1. Fe(H3PO4)2(H2PO4)2 (P-1): r2SCAN+U+rVV10 E_above_hull 0.0 meV atom⁻¹, D_calc 2.53 g/cm³